Simulation summary

Task: estimate the r2SCAN+rVV10 result for a film of Ca(OH)2 (0001) on RuO2 (100) (remark: this method missed its lab check).
Answer: static permittivity of the film along the normal 4.34